Computed values

Al2O3 (space group C2/m), diffusion of interstitial iron, θ-phase, charge state +3, unpaired electrons: 5
functional: DFT-r2SCAN
ΔEm ([0 1 0] direction): 0.63 eV
activation barrier for migration along the (1 0 0) plane (upper bound): 1.25 eV
3D migration energy Em (upper bound): 1.35 eV

C (space group Fd-3m), Br migration by the interstitial mechanism, diamond-cubic, charge -1
functional: DFT-r2SCAN
remark: r2SCAN's barrier changed by +0.36 eV from the smaller supercell to the larger, so it may not be converged in the cell's size
ΔEm for 3D migration: 5.88 eV